First-principles data

Q: What does GGA-PBE give for Hf2SnGeO8 (Immm)?
A: The conventional cell volume is 287.0 Å³, the number of formula units Z is 2 and the volume per atom is 11.96 Å³.

Q: What does r²SCAN give for Zr3SiO8 (I-42m)?
A: The conventional cell volume (Z = 2) is 258.0 Å³.